DFT results

Calculations on RbAg2CrCl8 in P-1 with r2SCAN+U+rVV10 yield a VB1–VB2 splitting in the spin channel of the VBM of 0.13 eV.
With r2SCAN+rVV10, we obtain for BiNpRb<sub>2</sub>Te<sub>4</sub> in P2/m a VB1–VB2 splitting in the spin channel of the VBM of 0.10 eV.